crystal & space group & theory & result \\
\hline
Pm-3m Sc3InN(110) on Cc Cu2GeSe3(010) & - & r²SCAN+rVV10 & shortest nearest-neighbor distance across the interface 2.56 Å; dipole-induced potential shift at the interface -2.19 eV \\
Ba$_{2}$Pd$_{6}$ZnGe & C2/m, no. 12 & r2SCAN & elastic constant C$_{46}$ -9.2 GPa \\